Computed values

Formula & Space group & System & Method & Remark & Result & expt. \\
\hline
lithium magnesium hafnium nitride (Li$_{5}$MgHf$_{18}$N$_{24}$) & Cm, no. 8 & - & r2SCAN, from the optical spectrum & - & plasma energy of the free electrons 3.87 eV & - \\
Pt-Ag-Zn compound Pt$_{6}$Ag$_{2}$Zn & Fmmm, no. 69 & - & HSE06 & - & formation energy -0.15 eV/atom & - \\
sodium copper manganese chloride (Na$_{2}$CuMnCl$_{6}$) & P1, no. 1 & - & r2SCAN+U shifted to the HSE06 gap & - & refractive index at 589 nm (at 69° from a) 1.67; refractive index at 589 nm (at 25° from c) 1.81; refractive index at 589 nm (at 30° from b) 2.00 & - \\
Ni-Ga-Al compound NiGa$_{2}$Al$_{6}$ & P-62m, no. 189 & - & r2SCAN & - & states at the Fermi level 0.19 per eV per atom & - \\
CsCl-type TlI & - & - & LDA & without LO-TO splitting & highest zone-center phonon 37 cm-1 & zone-centre TO phonon 52 cm⁻¹ (CsCl type) \\
α-Nb$_{2}$C & Pnma, no. 62 & - & linear response in r2SCAN & - & electron-phonon coupling λ 0.17 & - \\
Ni-Au-Zn compound NiAuZn & Cm, no. 8 & - & r2SCAN & - & states at Fermi level with spin-orbit coupling 0.40 per eV per atom & - \\
CuHg2AlSe4 & I-4 & - & PBEsol & - & lowest optical phonon at the zone centre (negative if imaginary) 30.03 cm⁻¹; lattice thermal conductivity across the c axis at 300 K 1.293 W/(m K) & - \\
Na$_{2}$Sc$_{2}$As$_{2}$O & I4/mmm, no. 139 & uniaxial [001] strain of +3.6% & r2SCAN & - & mean transverse strain -0.280 % & - \\
lanthanum tungsten oxide (La$_{2}$WO$_{6}$) & P2$_{1}$2$_{1}$2$_{1}$, no. 19 & - & r2SCAN & - & energy above hull 16 meV/atom; cohesive energy 6.91 eV/atom; density 6.89 g/cm³; formation energy with spin-orbit coupling -3.252 eV/atom & La2WO6 (phase not stated): formation enthalpy -2807 kJ/mol \\
(110)-oriented tetragonal GeP surface & - & film thickness 5.0 Å & HSE06 & - & work function 5.11 eV & - \\
strontium manganese rhodium arsenide (SrMnRhAs$_{2}$) & I-4m2, no. 119 & - & r2SCAN & - & elastic constant (C11) 129 GPa; elastic constant (C12) 39.7 GPa; elastic constant (C13) 54.4 GPa; elastic constant (C33) 78.4 GPa; elastic constant (C44) 29.9 GPa; elastic constant (C66) 35.3 GPa & - \\
K4InBrCl4 & Cm & -1.2% biaxial strain in the (001) plane & r2SCAN & - & lattice constant a 14.07 Å; lattice constant b 6.298 Å; lattice constant c 10.00 Å; density 2.568 g/cm³; mean distance to the nearest neighbour 3.127 Å; shortest distance from In to its first shell of neighbours 3.149 Å & - \\
(10-11)-oriented Sc$_{10}$Ge$_{6}$C surface & P-31m, no. 162 & top layer Ge, then Sc and Sc & r2SCAN & - & surface energy 1.46 J/m2 & - \\
Sr$_{6}$Bi$_{2}$AsP & P2$_{1}$/c, no. 14 & - & r2SCAN+rVV10 & - & nearest neighbours (Sr–P) 2.97 Å; nearest neighbours (Sr–As) 3.02 Å; nearest neighbours (Sr–Bi) 3.37 Å & - \\
Y-Mg-Pt compound YMg$_{3}$Pt$_{12}$ & P4/mmm, no. 123 & - & r2SCAN & - & calculated band gap with spin-orbit coupling 0.00 eV & - \\
Zr-Ga compound ZrGa & I4$_{1}$/amd, no. 141 & - & r2SCAN & - & vibrational free energy (50 K) 31 meV/atom; vibrational free energy (100 K) 28 meV/atom; vibrational free energy (200 K) 10 meV/atom; vibrational free energy (298 K) -18 meV/atom; vibrational free energy (600 K) -148 meV/atom; vibrational free energy (1000 K) -380 meV/atom & - \\
SmRh(111) (Pm-3m)/TlInTe$_{2}$(100) (I4/mcm) stack & - & - & r2SCAN+rVV10 & this method failed a lab check: work of separation & work of separation 1.81 J/m² & - \\
lithium phosphide (Li$_{3}$P$_{7}$) & P2$_{1}$2$_{1}$2$_{1}$, no. 19 & at 300 kelvin & r2SCAN & - & lattice thermal conductivity within one 100 nm grain (a) 0.80 W/(m K); lattice thermal conductivity within one 100 nm grain (b) 0.73 W/(m K); lattice thermal conductivity within one 100 nm grain (c) 0.70 W/(m K) & - \\
francium silver neptunium selenide (FrAgNpSe$_{3}$) & Cmcm, no. 63 & - & r2SCAN+rVV10 & - & largest spin moment within a sphere 3.09 μB & - \\
Zr-Ta-Nb compound ZrTaNb$_{6}$ & Amm2, no. 38 & - & r2SCAN & - & formation energy 0.05 eV/atom & - \\
Er-Pt-Ga compound ErPtGa & Pnma, no. 62 & - & r2SCAN & - & absorption of a small sphere in water (400 to 700 nm) 21 μm²/μm³; absorption of a small sphere in water (700 to 1350 nm) 6.2 μm²/μm³ & - \\
Cu-In-Sn compound Cu$_{4}$In$_{3}$Sn$_{3}$ & P3m1, no. 156 & - & PBEsol & - & volume 19.8 Å³/atom & - \\
ThCF & C2/m, no. 12 & - & r2SCAN & - & bulk modulus 114 GPa & - \\
CuHSe & Ama2, no. 40 & - & HSE06 & - & calculated band gap 1.61 eV & - \\
Bi$_{2}$PoSe$_{2}$ & R3m, no. 160 & - & r2SCAN+rVV10 shifted to the HSE06 gap & - & refractive index at long wavelengths 4.73; electronic permittivity 22.3; refractive index at 589 nm 6.40; birefringence at long wavelengths 0.277; birefringence at 589 nm 0.501; onset of direct absorption at 1 per μm 0.89 eV & - \\
CuHgInTe3 & C2221 & temperature: 300 & Boltzmann equation in r2SCAN & without scattering by electrons & mean lattice thermal conductivity in r2SCAN at 300 K 1.53 W/(m K); lattice thermal conductivity in its worst direction at 300 K by the Boltzmann equation in r2SCAN 1.03 W/(m K); ratio of the best direction's lattice thermal conductivity to the worst's at 300 K by the Boltzmann equation in r2SCAN 1.78 & - \\
Te$_{2}$Br$_{2}$Cl$_{2}$ & P1, no. 1 & - & r2SCAN+rVV10 & - & density 4.30 g/cm³; energy above competing phases 42 meV/atom; cohesive energy 2.23 eV/atom & - \\
marcasite-type FeSe$_{2}$ & Pnnm, no. 58 & - & r2SCAN0 & - & elastic constant C33 203 GPa; elastic constant C44 75.7 GPa; elastic constant C66 115 GPa & - \\
Sc2MnCuAl4 & Amm2 & - & PBEsol & - & density 4.041 g/cm³; mean distance to the nearest neighbour 2.538 Å; lattice constant a 6.749 Å; lattice constant b 4.010 Å; lattice constant c 9.604 Å; mean distance from the Al site to its 12 nearest neighbours 2.849 Å & - \\
tantalum cobalt boride (TaCo$_{2}$B$_{4}$) & Immm, no. 71 & - & BEEF-vdW & - & volume 8.5 Å³/atom & - \\
V-Ni compound VNi & P4/mmm, no. 123 & - & PET-OMat-S (machine-learned potential) & - & lowest optical phonon at the zone centre (negative if imaginary) 202.2 cm⁻¹ & - \\